With r²SCAN+D4, we obtain for Hg3MgTe4 (R3m) a cell volume V (hexagonal axes) of 830.7 Å³ and a number of formula units Z of 3.

With r2SCAN, we obtain for B2Ir2Sc (I4/mmm) a volume of the conventional unit cell (10 atoms) of 123.1 Å³.

With PET-OMAD-S (machine-learned potential), we obtain for Sc3Y2GaN6 (R3) a conventional cell volume (hexagonal axes) of 505.7 Å³ and a number of formula units Z of 3.

Calculations on IrNiSi (F-43m) with LDA yield a cell volume V (12 atoms) of 161.8 Å³.

With TM, we obtain for HfZrO4 (I41/a) a conventional cell volume (24 atoms) of 267.6 Å³.

With r2SCAN, we obtain for Ge5Hf3O24Sr8 (P4/m) a cell volume (40 atoms) of 480.4 Å³.

Calculations on AlCaIn2Mg (I-4m2) with optB88-vdW yield a unit-cell volume of 255.4 Å³ and a number of formula units Z of 2.

Calculations on Br3ClCsOV (P1) with r2SCAN yield a cell volume (Z = 1) of 218.9 Å³ and a volume per atom of 31.27 Å³.